V3CoRh2 [Cmmm] / DFT-r2SCAN / unit cell volume: 311.0 Å³ / number of atoms in the cell: 24
Hf3Te2Se [R32] / DFT (LDA) / unit cell volume (hexagonal axes): 375.7 Å³ / number of formula units Z: 3
B4N3Sb [Cm] / PET-OMat-S (machine-learned potential) / unit cell volume: 177.4 Å³ / number of formula units Z: 2
ScTeSe [P1] / DFT-PBEsol / unit cell volume: 139.3 Å³ / number of formula units Z: 2 / volume per atom: 23.22 Å³
tungsten triselenide [P4/nmm] / DFT-PBEsol / unit cell volume: 267.8 Å³ / number of atoms in the cell: 8 / volume per atom: 33.47 Å³
SrMg2Fe2Cu2P4 [I4mm] / DFT-PBEsol / unit cell volume: 336.2 Å³ / number of formula units Z: 2 / volume per atom: 15.28 Å³
In2Al5GaTe2Se2S4 [Cm] / PET-OMAD-S+D3(BJ) (machine-learned potential) / unit cell volume: 763.0 Å³ / number of atoms in the cell: 32
RbSbS2 [R-3m] / DFT-r2SCAN / unit cell volume (hexagonal axes): 331.3 Å³ / number of formula units Z: 3
Se2PtS6 [C2/m] / r2SCAN+D3(BJ) / unit cell volume: 372.9 Å³ / number of formula units Z: 2 / volume per atom: 20.72 Å³
TiS [P-6m2] / LAK / unit cell volume: 30.57 Å³ / number of atoms in the cell: 2
LiIn3AlGeSb3 [Cm] / DFT-r2SCAN / unit cell volume (18 atoms): 524.2 Å³
hcp silver [P63/mmc] / DFT-PBEsol / unit cell volume: 33.41 Å³ / number of atoms in the cell: 2 / volume per atom: 16.71 Å³
Sr3Pd3GaSn2 [Amm2] / DFT-PBEsol / unit cell volume: 413.7 Å³ / number of formula units Z: 2
Ag2SiSe3 [Cmc21] / SCAN / unit cell volume: 583.5 Å³ / number of formula units Z: 4 / volume per atom: 24.31 Å³
Ca2SeTe [R-3m] / DFT-PBEsol / unit cell volume (hexagonal axes): 336.5 Å³ / number of formula units Z: 3
Ba8Sb5I [I-4] / r2SCAN+rVV10 / unit cell volume (28 atoms): 1151 Å³
BN [F-43m] / r2SCANh / unit cell volume (Z = 4): 46.72 Å³
Sn4Se3Te [R-3m] / HISS / unit cell volume (hexagonal axes): 677.5 Å³ / number of formula units Z: 3
ordered Cs0.5K0.5InCl2 [P2/m] / r2SCAN+rVV10 / unit cell volume (8 atoms): 271.7 Å³ / volume per atom: 33.96 Å³
SmNdMn2Ni8 [Pmmm] / DFT-PBE / unit cell volume (12 atoms): 173.2 Å³
La5Ga2Sn [I4/mcm] / DFT-PBEsol / unit cell volume (Z = 4): 938.0 Å³
In2GaSb2As [Imm2] / DFT-r2SCAN / unit cell volume: 368.5 Å³ / number of formula units Z: 2 / volume per atom: 30.71 Å³
Ag3AsSe4 [P-43m] / PET-OMAD-S (machine-learned potential) / unit cell volume (Z = 1): 202.0 Å³
FeAlGe [I4mm] / DFT-HSE06 / unit cell volume: 78.13 Å³ / number of atoms in the cell: 6